r²SCAN predicts that CdGaON in Pca21 has an effective LO phonon energy ħω_LO of 63 meV.
r²SCAN gives SrCaZnN2 in I4mm, tetragonal an effective LO phonon energy ħω_LO of 46 meV.
r²SCAN+rVV10 and r²SCAN predicts that ordered Mg0.5Zn0.5Te0.5Se0.5 in R3m, rhombohedral has an effective LO phonon energy ħω_LO of 33 meV.
r²SCAN+rVV10 and r²SCAN predicts that BaLaCuSe3 in Cmcm, orthorhombic has an effective LO phonon energy ħω_LO of 21 meV.
r²SCAN gives Mg2TaN3 in Cmc21, orthorhombic an effective LO phonon energy ħω_LO of 88 meV.
r²SCAN+rVV10 and r²SCAN gives Ge2TeSe in Pmc21 an effective LO phonon energy ħω_LO of 17 meV.
r²SCAN predicts that AgGaOS in P21/c, monoclinic has an effective LO phonon energy ħω_LO of 33 meV.
r²SCAN+rVV10 and r²SCAN gives CsTbZnSe3 in Cmcm, orthorhombic an effective LO phonon energy ħω_LO of 22 meV.
r²SCAN+rVV10 and r²SCAN predicts that PdGeSe3 in C2/m has an effective LO phonon energy ħω_LO of 29 meV.
r²SCAN gives Ag2PbGeS4 in Ama2, orthorhombic an effective LO phonon energy ħω_LO of 19 meV.
r²SCAN gives ZrCuSiAs-type LaZnAsO an effective LO phonon energy ħω_LO of 36 meV.
r²SCAN+rVV10 and r²SCAN gives wurtzite MgSe in P63mc an effective LO phonon energy ħω_LO of 43 meV.
r²SCAN predicts that GaPOSe3 in P1, triclinic has an effective LO phonon energy ħω_LO of 36 meV.
r²SCAN+rVV10 and r²SCAN gives yellow-phase RbSnI3 in Pnma, orthorhombic an effective LO phonon energy ħω_LO of 14 meV.
r²SCAN gives CaLaMgNbO6 in Cm an effective LO phonon energy ħω_LO of 66 meV.
r²SCAN+rVV10 and r²SCAN gives Tl2HfSe3 in P21/m, monoclinic an effective LO phonon energy ħω_LO of 19 meV.